With PBEsol+DMFT at 600 K, paramagnetic, we obtain for LaTiN₂ (#129) (double counting: following, bands: pbesol, kelvin: 600) a charge gap of the paramagnetic DMFT solution of 0.0 eV, a DMFT mass enhancement of 1.05, a Sommerfeld parameter γ per f.u. in dynamical mean-field theory (DMFT) of 2.7 mJ/(mol K²), a largest screened local moment along one axis from paramagnetic DMFT of 0.08 Bohr magnetons and a largest instantaneous local magnetic moment along one axis from DMFT of 1.35 Bohr magnetons. Calculations on Ba₂Fe₃IrAs₄ (#21) (double counting: fixed, bands: r2scan, kelvin: 600) with r2SCAN+DMFT at 600 K with a fixed double counting, paramagnetic yield a charge gap of the paramagnetic DMFT solution of 0.0 eV, a DMFT mass enhancement of 1.37, a Sommerfeld parameter γ per f.u. in dynamical mean-field theory (DMFT) of 11.8 mJ/(mol K²), a largest screened local moment along one axis from paramagnetic DMFT of 0.32 Bohr magnetons and a largest instantaneous local magnetic moment along one axis from DMFT of 1.80 Bohr magnetons. Calculations on NdFeC₂ (#9) (double counting: fixed, kelvin: 600) with PBEsol+DMFT at 600 K with a fixed double counting, paramagnetic (remark: 4f levels left out; 4f moments left out) yield a charge gap of the paramagnetic DMFT solution of 0.0 eV, a DMFT mass enhancement of 2.10, a Sommerfeld parameter γ per f.u. in dynamical mean-field theory (DMFT) of 10.9 mJ/(mol K²), a largest screened local moment along one axis from paramagnetic DMFT of 0.80 Bohr magnetons and a largest instantaneous local magnetic moment along one axis from DMFT of 1.92 Bohr magnetons. Calculations on V3MnGa2N2 (P63/mmc) (double counting: following, bands: r2scan, kelvin: 600) with r2SCAN+DMFT at 600 K, paramagnetic yield a charge gap of the paramagnetic DMFT solution of 0.0 eV, a long-time local moment from DMFT of 2.27 Bohr magnetons and a DMFT instantaneous local magnetic moment of 2.93 Bohr magnetons. With PBEsol+DMFT at 600 K with a fixed double counting, paramagnetic, we obtain for FeCo₃B₄ (#6) a charge gap of the paramagnetic DMFT solution of 0.0 eV, a DMFT mass enhancement of 1.74, a Sommerfeld parameter γ per f.u. in dynamical mean-field theory (DMFT) of 30.3 mJ/(mol K²), a largest instantaneous local magnetic moment along one axis from DMFT of 1.81 Bohr magnetons and a largest screened local moment along one axis from paramagnetic DMFT of 0.66 Bohr magnetons. Calculations on FeAlSi (#64) with PBEsol+DMFT at 600 K with a fixed double counting, paramagnetic yield a charge gap of the paramagnetic DMFT solution of 0.0 eV, a DMFT mass enhancement of 2.08, a Sommerfeld parameter γ per f.u. in dynamical mean-field theory (DMFT) of 18.4 mJ/(mol K²), a largest instantaneous local magnetic moment along one axis from DMFT of 1.76 Bohr magnetons and a largest screened local moment along one axis from paramagnetic DMFT of 0.78 Bohr magnetons. Calculations on MoN₉ (#87) (double counting: following, bands: r2scan, kelvin: 600) with r2SCAN+DMFT at 600 K, paramagnetic yield a charge gap of the paramagnetic DMFT solution of 0.0 eV, a largest screened local moment along one axis from paramagnetic DMFT of 0.10 Bohr magnetons and a largest instantaneous local magnetic moment along one axis from DMFT of 1.50 Bohr magnetons. Calculations on TcOs2Sb6 (Pnnm) (double counting: fixed, kelvin: 600) with PBEsol+DMFT at 600 K with a fixed double counting, paramagnetic yield a charge gap of the paramagnetic DMFT solution of 0.0 eV, a DMFT mass enhancement of 1.40, a Sommerfeld parameter γ per f.u. in dynamical mean-field theory (DMFT) of 32.8 mJ/(mol K²), a largest screened local moment along one axis from paramagnetic DMFT of 0.70 Bohr magnetons and a largest instantaneous local magnetic moment along one axis from DMFT of 1.74 Bohr magnetons. With PBEsol+DMFT at 600 K, paramagnetic, we obtain for TiVN2 (I41/amd) (double counting: following, kelvin: 600) a charge gap of the paramagnetic DMFT solution of 0.0 eV. Calculations on YMn₂Fe₂Al₈ (#69) (double counting: fixed, bands: pbesol, kelvin: 600) with PBEsol+DMFT at 600 K with a fixed double counting, paramagnetic yield a charge gap of the paramagnetic DMFT solution of 0.0 eV, a DMFT mass enhancement of 2.93, a Sommerfeld parameter γ per f.u. in dynamical mean-field theory (DMFT) of 114.6 mJ/(mol K²), a long-time local moment from DMFT of 1.85 Bohr magnetons and a DMFT instantaneous local magnetic moment of 2.58 Bohr magnetons. Calculations on MnZnGa (P63/mmc) (double counting: fixed, bands: pbesol, kelvin: 600) with PBEsol+DMFT at 600 K with a fixed double counting, paramagnetic yield a charge gap of the paramagnetic DMFT solution of 0.0 eV, a largest screened local moment along one axis from paramagnetic DMFT of 3.11 Bohr magnetons and a largest instantaneous local magnetic moment along one axis from DMFT of 3.35 Bohr magnetons. Calculations on BaCoN (Pnma) (double counting: following, bands: pbesol, kelvin: 600) with PBEsol+DMFT at 600 K, paramagnetic yield a charge gap of the paramagnetic DMFT solution of 0.0 eV, a largest screened local moment along one axis from paramagnetic DMFT of 1.52 Bohr magnetons and a largest instantaneous local magnetic moment along one axis from DMFT of 1.88 Bohr magnetons. Calculations on V₃Mn₄Ga (#229) (double counting: fixed, bands: pbesol, kelvin: 600) with PBEsol+DMFT at 600 K with a fixed double counting, paramagnetic yield a charge gap of the paramagnetic DMFT solution of 0.0 eV, a DMFT mass enhancement of 2.02, a Sommerfeld parameter γ per f.u. in dynamical mean-field theory (DMFT) of 62.5 mJ/(mol K²), a largest screened local moment along one axis from paramagnetic DMFT of 0.87 Bohr magnetons and a largest instantaneous local magnetic moment along one axis from DMFT of 2.22 Bohr magnetons. With r2SCAN+DMFT at 600 K with a fixed double counting, paramagnetic, we obtain for FeNbTe₂ (#156) (double counting: fixed, bands: r2scan, kelvin: 600) a charge gap of the paramagnetic DMFT solution of 0.0 eV, a largest screened local moment along one axis from paramagnetic DMFT of 0.65 Bohr magnetons and a largest instantaneous local magnetic moment along one axis from DMFT of 1.80 Bohr magnetons. Calculations on ScHf4NbSi4 (P4/m) with r2SCAN+DMFT at 600 K with a fixed double counting, paramagnetic yield a charge gap of the paramagnetic DMFT solution of 0.0 eV, a DMFT mass enhancement of 1.01, a Sommerfeld parameter γ per f.u. in dynamical mean-field theory (DMFT) of 19.1 mJ/(mol K²), a largest instantaneous local magnetic moment along one axis from DMFT of 1.70 Bohr magnetons and a largest screened local moment along one axis from paramagnetic DMFT of 0.08 Bohr magnetons. With r2SCAN+DMFT at 600 K with a fixed double counting, paramagnetic, we obtain for Pd₃Se₄ (#227) a charge gap of the paramagnetic DMFT solution of 0.0 eV, a DMFT mass enhancement of 1.06, a Sommerfeld parameter γ per f.u. in dynamical mean-field theory (DMFT) of 7.6 mJ/(mol K²), a largest instantaneous local magnetic moment along one axis from DMFT of 0.98 Bohr magnetons and a largest screened local moment along one axis from paramagnetic DMFT of 0.05 Bohr magnetons. Calculations on CoNi2Zn (Fm-3m) (double counting: fixed, kelvin: 600) with PBEsol+DMFT at 600 K with a fixed double counting, paramagnetic yield a charge gap of the paramagnetic DMFT solution of 0.0 eV, a largest screened local moment along one axis from paramagnetic DMFT of 1.70 Bohr magnetons and a largest instantaneous local magnetic moment along one axis from DMFT of 1.87 Bohr magnetons. Calculations on Fe5Co6Al (Immm) with r2SCAN+DMFT at 600 K with a fixed double counting, paramagnetic yield a charge gap of the paramagnetic DMFT solution of 0.0 eV, a largest instantaneous local magnetic moment along one axis from DMFT of 2.70 Bohr magnetons and a largest screened local moment along one axis from paramagnetic DMFT of 2.45 Bohr magnetons. Calculations on TiVGeC (#164) with r2SCAN+DMFT at 600 K with a fixed double counting, paramagnetic yield a charge gap of the paramagnetic DMFT solution of 0.0 eV, a DMFT mass enhancement of 1.15, a Sommerfeld parameter γ per f.u. in dynamical mean-field theory (DMFT) of 3.8 mJ/(mol K²), a largest instantaneous local magnetic moment along one axis from DMFT of 1.77 Bohr magnetons and a largest screened local moment along one axis from paramagnetic DMFT of 0.11 Bohr magnetons. With r2SCAN+DMFT at 600 K with a fixed double counting, paramagnetic, we obtain for Ti₅Sb (#12) (double counting: fixed, bands: r2scan, kelvin: 600) a charge gap of the paramagnetic DMFT solution of 0.0 eV, a DMFT mass enhancement of 1.36, a Sommerfeld parameter γ per f.u. in dynamical mean-field theory (DMFT) of 32.8 mJ/(mol K²), a long-time local moment from DMFT of 0.43 Bohr magnetons and a DMFT instantaneous local magnetic moment of 1.69 Bohr magnetons. With r2SCAN+DMFT at 600 K with J = 0.4 eV and a fixed double counting, paramagnetic, we obtain for V₄MnCo₃ (#229) (j: 0.4, double counting: fixed, bands: r2scan, kelvin: 600) a charge gap of the paramagnetic DMFT solution of 0.0 eV, a DMFT mass enhancement of 1.50, a Sommerfeld parameter γ per f.u. in dynamical mean-field theory (DMFT) of 69.3 mJ/(mol K²), a largest screened local moment along one axis from paramagnetic DMFT of 0.42 Bohr magnetons and a largest instantaneous local magnetic moment along one axis from DMFT of 1.75 Bohr magnetons. Calculations on V₄NiGa₃ (#115) (double counting: fixed, bands: pbesol, kelvin: 600) with PBEsol+DMFT at 600 K with a fixed double counting, paramagnetic yield a charge gap of the paramagnetic DMFT solution of 0.0 eV, a DMFT mass enhancement of 1.44, a Sommerfeld parameter γ per f.u. in dynamical mean-field theory (DMFT) of 35.9 mJ/(mol K²), a largest screened local moment along one axis from paramagnetic DMFT of 0.39 Bohr magnetons and a largest instantaneous local magnetic moment along one axis from DMFT of 1.93 Bohr magnetons. With PBEsol+DMFT at 600 K with a fixed double counting, paramagnetic, we obtain for FeSiB (#63) (double counting: fixed, bands: pbesol, kelvin: 600) a charge gap of the paramagnetic DMFT solution of 0.0 eV, a DMFT mass enhancement of 1.76, a Sommerfeld parameter γ per f.u. in dynamical mean-field theory (DMFT) of 11.9 mJ/(mol K²), a largest screened local moment along one axis from paramagnetic DMFT of 0.62 Bohr magnetons and a largest instantaneous local magnetic moment along one axis from DMFT of 1.80 Bohr magnetons. With PBEsol+DMFT at 600 K with a fixed double counting, paramagnetic, we obtain for Dy₄NiAl (#216) (remark: 4f levels left out; 4f moments left out) a charge gap of the paramagnetic DMFT solution of 0.0 eV, a DMFT mass enhancement of 1.02, a Sommerfeld parameter γ per f.u. in dynamical mean-field theory (DMFT) of 13.3 mJ/(mol K²), a largest instantaneous local magnetic moment along one axis from DMFT of 1.02 Bohr magnetons and a largest screened local moment along one axis from paramagnetic DMFT of 0.04 Bohr magnetons. Calculations on iron mononitride (#216) (double counting: fixed, bands: pbesol, kelvin: 600) with PBEsol+DMFT at 600 K with a fixed double counting, paramagnetic yield a charge gap of the paramagnetic DMFT solution of 0.0 eV, a largest screened local moment along one axis from paramagnetic DMFT of 0.89 Bohr magnetons and a largest instantaneous local magnetic moment along one axis from DMFT of 2.134 Bohr magnetons. With r2SCAN+DMFT at 600 K with a fixed double counting, paramagnetic, we obtain for La₃Ni₄ (#63) a charge gap of the paramagnetic DMFT solution of 0.0 eV, a DMFT mass enhancement of 1.20, a Sommerfeld parameter γ per f.u. in dynamical mean-field theory (DMFT) of 12.3 mJ/(mol K²), a largest instantaneous local magnetic moment along one axis from DMFT of 1.00 Bohr magnetons and a largest screened local moment along one axis from paramagnetic DMFT of 0.10 Bohr magnetons. Calculations on Ti2CN (P4/mmm) with r2SCAN+DMFT at 600 K with a fixed double counting, paramagnetic yield a charge gap of the paramagnetic DMFT solution of 0.0 eV, a DMFT mass enhancement of 1.11, a largest instantaneous local magnetic moment along one axis from DMFT of 1.46 Bohr magnetons and a largest screened local moment along one axis from paramagnetic DMFT of 0.03 Bohr magnetons. Calculations on Mg2VO3 (Cm) (double counting: following, kelvin: 600) with r2SCAN+DMFT at 600 K, paramagnetic yield a charge gap of the paramagnetic DMFT solution of 3.5 eV, a largest screened local moment along one axis from paramagnetic DMFT of 2.90 Bohr magnetons and a largest instantaneous local magnetic moment along one axis from DMFT of 2.97 Bohr magnetons. Calculations on Sr₇Al₂Ti₄V₂As₂O₁₇ (#139) (u: 5.8, j: 0.8, double counting: following, bands: pbesol, kelvin: 600) with PBEsol+DMFT at 600 K with U = 5.8 eV and J = 0.8 eV, paramagnetic yield a charge gap of the paramagnetic DMFT solution of 0.0 eV, a largest screened local moment along one axis from paramagnetic DMFT of 1.44 Bohr magnetons and a largest instantaneous local magnetic moment along one axis from DMFT of 2.39 Bohr magnetons. Calculations on VFe4Si2 (P42/mnm) (double counting: fixed, bands: r2scan, kelvin: 600) with r2SCAN+DMFT at 600 K with a fixed double counting, paramagnetic yield a charge gap of the paramagnetic DMFT solution of 0.0 eV. With PBEsol+DMFT at 600 K with a fixed double counting, paramagnetic, we obtain for MgPd₆Ga₈ (#148) a charge gap of the paramagnetic DMFT solution of 0.0 eV, a DMFT mass enhancement of 1.01, a Sommerfeld parameter γ per f.u. in dynamical mean-field theory (DMFT) of 10.4 mJ/(mol K²), a largest instantaneous local magnetic moment along one axis from DMFT of 0.71 Bohr magnetons and a largest screened local moment along one axis from paramagnetic DMFT of 0.01 Bohr magnetons.